Calculated properties

GaB$_2$As$_3$ in No. 186, +0.5% biaxial strain in the (0001) plane
functional: HSE06
theoretical smallest direct gap: 0.888 eV

Ba$_2$SiN$_2$ in No. 64
functional: r2SCAN + spin-orbit coupling
remark: The undoped crystal's own electrons and holes change the coefficient by 10 μV/K or more up to 10²⁰ per cm³ at 300 K, up to 10²⁰ at 600 K and up to 10²¹ at 900 K, and the second set's often at heavier doping and lower temperature too. Those values, of which some even have their sign reversed, hang on the overlap, and on giving electrons and holes the same relaxation time. r2SCAN can close a real gap
undoped Seebeck coefficient (300 K): 2 μV/K
undoped Seebeck coefficient (600 K): -5 μV/K
undoped Seebeck coefficient (900 K): -9 μV/K

Ba$_4$Hf$_3$O$_{10}$ in No. 139
functional: r2SCAN
gap slope with pressure: 14.4 meV/GPa
theoretical gap slope with log volume: -2.05 eV
theoretical least direct gap slope with log volume: -0.50 eV
hydrostatic bulk modulus: 143 GPa

Cs2PaTe3O12 in R-3m
functional: r2SCAN
interband ε2 (0.5 eV): 0.00
interband ε2 (0.75 eV): 0.00
interband ε2 (1 eV): 0.00
interband ε2 (1.25 eV): 0.01
interband ε2 (1.5 eV): 0.03
interband ε2 (2 eV): 0.20

TiMo$_2$Al in No. 216
functional: r2SCAN
remark: metallic, and in good metals electrons carry most of the heat
electronic thermal conductivity by Wiedemann Franz at 300 K: 10 W/(m K)
bulk over shear modulus: 4.25
longitudinal sound speed: 5.96 km/s
transverse sound speed: 2.52 km/s
mean sound speed: 2.85 km/s
Debye temperature: 341 K
minimum lattice thermal conductivity: 0.98 W/(m K)

Zn2FeAl3O8 in R-3m
functional: r2SCAN+U
theoretical band gap: 2.67 eV

Ba4AgIn in P4/mmm
functional: r2SCAN
states at the Fermi level: 0.76 per eV per atom

Ta$_4$Nb$_3$ in No. 166
functional: r2SCAN
volume: 18.0 Å³/atom

LiLuC$_2$O$_6$ in No. 148, +2.4% uniaxial strain along [0001]
functional: HSE06
theoretical band gap: 6.59 eV

Ca2Ni3Ga4 in Fmmm
functional: r2SCAN
colour CIELAB (L*): 83
colour CIELAB (a*): 0.00
colour CIELAB (b*): 8
colour CIELAB (C*): 8

MgIn8Sn2 in C2/m
functional: r2SCAN
theoretical band gap: 0.00 eV

Pt$_3$STe$_4$Se in No. 146
functional: rVV10
elastic constant C33: 46.95 GPa
elastic constant C44: 24.67 GPa
highest zone-centre vibration of the computed cell: 226.6 cm⁻¹
energy of mixing from Pt3SSe5 and Pt3STe5 in the R3 structure: 5.185 meV/atom
Poisson's ratio (Hill average): 0.276

Fr$_3$MoF$_8$ in No. 121
functional: r2SCAN+U
electron mass (in the ab plane): 4.2 m_e
electron mass (along c): 3.4 m_e

NiAs(10$\bar{1}$0) on V$_8$N(100)
functional: r2SCAN+rVV10
work of separation: 3.95 J/m²
shortest distance across: 2.41 Å
contact potential: 0.21 eV

BiNiIn$_2$O$_6$ in No. 146
functional: r2SCAN+U
bulk modulus: 156 GPa

Cs$_2$CaSnCl$_6$ in No. 225
functional: r2SCAN+rVV10
mean Bader basin volume (Cs): 40.9 Å³
mean Bader basin volume (Ca): 12.6 Å³
mean Bader basin volume (Sn): 20.8 Å³
mean Bader basin volume (Cl): 34.9 Å³

CdC$_2$O$_2$N$_2$H$_6$I$_2$ in No. 2, holes
functional: r2SCAN + spin-orbit coupling
Seebeck coefficient at 900 K (doping 1e+18 per cm³): 704 μV/K
Seebeck coefficient at 900 K (doping 1e+19 per cm³): 505 μV/K
Seebeck coefficient at 900 K (doping 1e+20 per cm³): 306 μV/K
Seebeck coefficient at 900 K (doping 1e+21 per cm³): 97 μV/K

CuAu(101) on SnO(001) (litharge structure)
functional: r2SCAN+rVV10
spacing: 2.30 Å

Ca$_2$PtBi in No. 123
functional: r2SCAN+rVV10
field gradient Vzz (Ca): -0.64 ×10²¹ V/m²
field gradient's asymmetry (Ca): 0.00
quadrupole coupling size (Ca): 0.627 MHz
highest NQR line (Ca): 0.134 MHz
field gradient Vzz (Bi): -56.9 ×10²¹ V/m²
field gradient's asymmetry (Bi): 0.00

Rb$_3$Mn$_2$GeCl$_9$ in No. 164
functional: r2SCAN + spin-orbit coupling
magnetic anisotropy constant: -0.0079 MJ/m³
magnetic anisotropy energy: -0.0097 meV per magnetic atom

Ba$_3$Pt$_4$Bi$_4$ in No. 71
functional: r2SCAN+rVV10
elastic constant (C11): 127 GPa
elastic constant (C12): 42.9 GPa
elastic constant (C13): 64.4 GPa
elastic constant (C22): 85.7 GPa
elastic constant (C23): 48.1 GPa
elastic constant (C33): 118 GPa

C13H18BF4NO2 in P21
functional: r2SCAN+rVV10
energy above hull: 127 meV/atom
cohesive energy: 4.78 eV/atom
density: 1.48 g/cm³

TiTaB$_4$ in No. 71
functional: r2SCAN
field gradient Vzz (Ti): 2.18 ×10²¹ V/m²
field gradient's asymmetry (Ti): 0.25
quadrupole coupling size (Ti): 13.0 MHz
highest NQR line (Ti): 2.78 MHz
field gradient Vzz (Ta): 7.71 ×10²¹ V/m²
field gradient's asymmetry (Ta): 0.36

MgCuP in No. 186
functional: PET-OMAD-S (machine-learned potential)
remark: doubtful: it relaxed to a cell whose proportions differ from the given one's by over 8%
shear modulus (Hill average): 31.95 GPa
Young's modulus (Hill average): 85.43 GPa
energy relative to the F-43m structure: -55.34 meV/atom
Poisson's ratio (Hill average): 0.337
longitudinal speed of sound in a polycrystal: 5.485 km/s
transverse speed of sound in a polycrystal: 2.721 km/s

perovskite erbium orthochromite, at 300 K
functional: r2SCAN+U
lattice thermal conductivity within one 100 nm grain (a): 5.2 W/(m K)
lattice thermal conductivity within one 100 nm grain (b): 4.8 W/(m K)
lattice thermal conductivity within one 100 nm grain (c): 4.8 W/(m K)

α-strontium metagermanate
functional: an estimate of Ce³⁺'s light (r2SCAN+U ΔSCF and a learned potential's force constants, scaled to measurement)
estimated energy of Ce³⁺'s 5d-4f emission: 3.30 eV

CuScW2O8 in P-1, holes
functional: HSE06 + spin-orbit coupling
Seebeck coefficient at 300 K (doping 1e+18 per cm³): 628 μV/K
Seebeck coefficient at 300 K (doping 1e+19 per cm³): 430 μV/K
Seebeck coefficient at 300 K (doping 1e+20 per cm³): 240 μV/K
Seebeck coefficient at 300 K (doping 1e+21 per cm³): 97 μV/K

Al2SiS in I-42d
functional: LDA
remark: without LO-TO splitting
highest zone-center phonon frequency: 472 cm-1

Fr$_2$Gd$_4$Cu$_4$S$_9$ in No. 12
functional: r2SCAN
net magnetic moment: 0.00 μB/atom

CaMnOS in Pnma
functional: r2SCAN
distance to the next valence band of its spin: 0.00 eV

YIrZn in No. 63
functional: r2SCAN
mean Bader charge (Y): 1.68 e
mean Bader charge (Ir): -1.75 e
mean Bader charge (Zn): 0.08 e

WSe$_2$(0001) on Ba$_3$As$_2$O$_8$(0001)
functional: r2SCAN+rVV10
work of separation: 0.32 J/m²
shortest distance across: 3.59 Å
interface dipole: 0.32 eV